Within r2SCAN, trigonal Hf16Al24C33 (space group No. 156) (NM calculation) is found to have a volume of 11.7 Å³ per atom.

Within r2SCAN+rVV10, Rb3PbPu3Se8 (space group R-3m) is found to have a states at the Fermi level per eV per atom of its element (Pb 6s) of 0.005, a states at the Fermi level per eV per atom of its element (Pb 6p) of 0.029, a states at the Fermi level per eV per atom of its element (Pu 6d) of 0.062, a states at the Fermi level per eV per atom of its element (Pu 5f) of 2.74 and a states at the Fermi level per eV per atom of its element (Se 4p) of 0.048.

ZnSnN2 (space group Pmc21) was studied in HSE06, where its calculated band gap equals 1.32 eV.

The 99Ru Mössbauer spectrum of YRuIrGa2 (space group I-4m2) was studied in r2SCAN, where its isomer shift against Ru metal (Ru) equals -0.45 mm/s, its quadrupole coupling (Ru) equals 0.60 mm/s, its field gradient Vzz (Ru) equals 7.71 ×10²¹ V/m² and its field gradient's asymmetry (Ru) equals 0.00.

Within r2SCAN, tetragonal CaWO4 (space group No. 141) is found to have a hole mass (in the ab plane) of 5.4 m_e and a hole mass (along c) of 7.1 m_e.

Within r2SCAN, K2LiTa6O12(PO4)3 (space group P1) is found to have a nearest neighbours (P–O) of 1.53 Å, a nearest neighbours (Ta–O) of 1.86 Å, a nearest neighbours (Li–O) of 2.01 Å and a nearest neighbours (K–O) of 2.87 Å.

Within r2SCAN, rhombohedral MgIn6Ga8 (space group No. 148) is found to have an electrons per atom (filled shells, Ga 4p) of 2.0 and a band centre from the Fermi level (filled shells, Ga 4p) of -3.65 eV.

Within r2SCAN+rVV10, a monoclinic FeAsO4(001) slab (film 11.0 angstroms in thickness) (remark: not the ground state) is found to have a net moment of 0.72 μB per atom.

monoclinic NdYCrN4 (space group No. 11) was studied in r2SCAN, where its mean electron mass equals 1.60 electron masses.

Within r2SCAN, Sr3In11 (space group Immm) is found to have an energy of formation of -0.42 eV per atom.

Within r2SCAN, tetragonal WNi9Zn2 (space group No. 123) is found to have a resistivity times mean free path along worst axis of 140 ×10⁻¹⁶ Ω m².

Within r2SCAN, the 99Ru Mössbauer spectrum of MoCrNiRu (space group Pmmm) is found to have an isomer shift against Ru metal (Ru) of 0.13 mm/s, a quadrupole coupling (Ru) of -0.20 mm/s, a field gradient Vzz (Ru) of -2.57 ×10²¹ V/m² and a field gradient's asymmetry (Ru) of 0.16.

Within SCAN, tetragonal Al7PSb6 (space group No. 119) (remark: doubtful: it includes the strain energy of another functional's geometry) is found to have an energy of formation of -0.25 eV per atom.

Within r2SCAN with HSE06 band edges, Li on Ca's site in CaSeO4 (space group I41/a) is found to have a transition level above valence band (0/-1) of 1.49 eV and a transition level below conduction band (0/-1) of 4.28 eV.

cubic KTlZn2F6 (space group No. 225) was studied in TM, where its calculated band gap equals 4.12 eV.

orthorhombic Ba3Sr4O7 (space group No. 71) (uniaxially strained by -2.4% along [001]) was studied in optB88-vdW, where its volume equals 19.3 Å³ per atom.

Within PET-MAD-S 1.6 (machine-learned potential), tetragonal Ba3Lu2O7 (space group No. 139) (at 12 GPa) is found to have a lowest optical phonon at the zone centre (negative if imaginary) of 61.55 cm⁻¹.

a tetragonal Ti2VSn(110) slab (space group No. 123) (film 4.7 angstroms in thickness) was studied in HSE03 (remark: doubtful), where its work function equals 4.41 eV.

Within r2SCAN + SOC, hole carriers in cubic K2B6H6 (space group No. 225) (remark: The holes are so heavy that they may hop rather than move in bands, which the calculation assumes) is found to have a Seebeck coefficient at 900 K (doping 1e+18 per cm³) of 885 μV/K, a Seebeck coefficient at 900 K (doping 1e+19 per cm³) of 687 μV/K, a Seebeck coefficient at 900 K (doping 1e+20 per cm³) of 488 μV/K and a Seebeck coefficient at 900 K (doping 1e+21 per cm³) of 289 μV/K.

Sc6MgSn (space group P4/mmm) was studied in r2SCAN, where its magnetisation equals 0.26 T and its spin polarisation at Fermi level equals 39 %.

rhombohedral Hf2SnC (space group No. 160) was studied in r2SCAN, where its unscreened plasma energy of free electrons equals 5.30 eV, its least unscreened plasma energy over polarisations equals 3.14 eV, its lowest plasmon equals 17.41 eV, its sunlight absorbed by an opaque piece equals 46 %, its daylight through a 10 nm film equals 28 % and its width of hyperbolic range equals 0.00 eV.

hexagonal Mg14FeBi (space group No. 187) was studied in r2SCAN, where its energy of formation equals 0.06 eV per atom.

orthorhombic La7Pt5Ag (space group No. 63) was studied in r2SCAN, where its states at Fermi level with spin-orbit coupling equals 0.67 per eV per atom.

tetragonal Ba2SrTi2O7 (space group No. 139) was studied in r2SCAN+rVV10, where its shear modulus equals 70 GPa and its Young's modulus equals 180 GPa.